First-principles data

r2SCAN+rVV10 with HSE06 band edges predicts that a Te antisite on the Mo site (Te_{Mo}) in hexagonal MoTe2 [P-6m2, No. 187] (Wyckoff position 2h (1/3, 2/3, 0.32), at the chemical potential limit that most favours the defect) has a formation energy with Fermi level at valence band top (charge +1) of 2.71 eV, a formation energy with Fermi level at valence band top (charge 0) of 3.11 eV, a formation energy with Fermi level at valence band top (charge -1) of 3.77 eV and a formation energy with Fermi level at valence band top (charge -2) of 4.95 eV.
r2SCAN with HSE06 band edges gives a Fe dopant on an Y site (Fe_{Y}) in orthorhombic Y2S3 [Pnma, No. 62] (4c site (0.01, 0.25, 0.19), most favorable growth conditions for this defect) a formation energy with Fermi level at valence band top (charge +3) of 1.11 eV, a formation energy with Fermi level at valence band top (charge +2) of 1.10 eV, a formation energy with Fermi level at valence band top (charge +1) of 1.71 eV, a formation energy with Fermi level at valence band top (charge 0) of 1.58 eV, a formation energy with Fermi level at valence band top (charge -1) of 2.53 eV and a formation energy with Fermi level at valence band top (charge -2) of 4.64 eV.
r2SCAN+rVV10 with HSE06 band edges predicts that a vacant Zn site (Va_{Zn}) in cubic ordered ZnTe0.75Se0.25 [P-43m, No. 215] (in the growth limit that most favours this defect) has a formation energy with Fermi level at valence band top (charge +3) of 2.47 eV, a formation energy with Fermi level at valence band top (charge +2) of 2.08 eV, a formation energy with Fermi level at valence band top (charge +1) of 2.07 eV, a formation energy with Fermi level at valence band top (charge -1) of 2.07 eV and a formation energy with Fermi level at valence band top (charge -2) of 2.73 eV.
r2SCAN with HSE06 band edges gives a native Zr interstitial (Zr_{i}) in monoclinic ZrF4 [P2_1/c, No. 14] (in the growth limit that most favours this defect) (remark: further charges may be stable) a formation energy with Fermi level at valence band top (charge +4) of -21.93 eV, a formation energy with Fermi level at valence band top (charge +3) of -16.15 eV and a formation energy with Fermi level at valence band top (charge +2) of -10.57 eV.
r2SCAN with HSE06 band edges gives a vacant O site (Va_{O}) in rhombohedral ScLu3O6 [R-3, No. 148] (Wyckoff site 18f, x = 0.03, y = 0.21, z = 0.4, optimal growth conditions for forming this defect) a formation energy with Fermi level at valence band top (charge +2) of -6.35 eV, a formation energy with Fermi level at valence band top (charge +1) of -3.44 eV, a formation energy with Fermi level at valence band top (charge 0) of 0.53 eV, a formation energy with Fermi level at valence band top (charge -1) of 6.14 eV, a formation energy with Fermi level at valence band top (charge -2) of 12.04 eV and a formation energy with Fermi level at valence band top (charge -3) of 18.14 eV.
r2SCAN+rVV10 with HSE06 band edges predicts that a vacant Br site (Va_{Br}) in rhombohedral InBr3 [R-3, No. 148] (in the growth limit that most favours this defect) has a formation energy with Fermi level at valence band top (charge +1) of -1.50 eV, a formation energy with Fermi level at valence band top (charge 0) of 1.39 eV, a formation energy with Fermi level at valence band top (charge -1) of 4.02 eV, a formation energy with Fermi level at valence band top (charge -2) of 8.00 eV and a formation energy with Fermi level at valence band top (charge -3) of 12.29 eV.
r2SCAN with HSE06 band edges predicts that a native O interstitial (O_{i}) in delafossite ScAgO2 (chemical potential limit: equilibrium with host decomposition phases) has a formation energy with Fermi level at valence band top (charge -1) of 3.67 eV and a formation energy with Fermi level at valence band top (charge -2) of 6.12 eV.
r2SCAN with HSE06 band edges predicts that Be on Al's site in Mg3Al14O24 [Cm] (site 2a at 0.67 0 0.67, in the growth that favours it most) (remark: further charges may be stable) has a formation energy with Fermi level at valence band top (charge 0) of 1.55 eV and a formation energy with Fermi level at valence band top (charge -1) of 3.49 eV.
r2SCAN with HSE06 band edges gives interstitial O in tetragonal YNbO4 [I41/a] (in the growth that favours it most) a formation energy with Fermi level at valence band top (charge +2) of 0.88 eV, a formation energy with Fermi level at valence band top (charge +1) of 1.71 eV, a formation energy with Fermi level at valence band top (charge 0) of 2.65 eV, a formation energy with Fermi level at valence band top (charge -1) of 5.33 eV and a formation energy with Fermi level at valence band top (charge -2) of 7.75 eV.
r2SCAN+rVV10 with HSE06 band edges predicts that a Li dopant on a Be site (Li_{Be}) in orthorhombic BeZnTe2 [Pmn2_1, No. 31] (in the growth limit that most favours this defect) has a formation energy with Fermi level at valence band top (charge 0) of 0.77 eV and a formation energy with Fermi level at valence band top (charge -1) of 0.83 eV.
r2SCAN with HSE06 band edges predicts that a Br dopant on a S site (Br_{S}) in orthorhombic Cu4Bi4S9 [Pnma, No. 62] (4c site (0.03, 0.25, 0.88), most favorable growth conditions for this defect) (remark: further charges may be stable) has a formation energy with Fermi level at valence band top (charge +1) of -0.26 eV and a formation energy with Fermi level at valence band top (charge -1) of 2.72 eV.
r2SCAN with HSE06 band edges gives a Cr dopant on an Al site (Cr_{Al}) in monoclinic Al7BN8 [Cm, No. 8] (4b lattice site, (x, y, z) = (0.34, 0.24, 0.17), growth limit where this defect forms most easily) a formation energy with Fermi level at valence band top (charge +3) of -3.38 eV, a formation energy with Fermi level at valence band top (charge +2) of -2.62 eV, a formation energy with Fermi level at valence band top (charge 0) of 1.46 eV, a formation energy with Fermi level at valence band top (charge -1) of 5.08 eV and a formation energy with Fermi level at valence band top (charge -2) of 9.66 eV.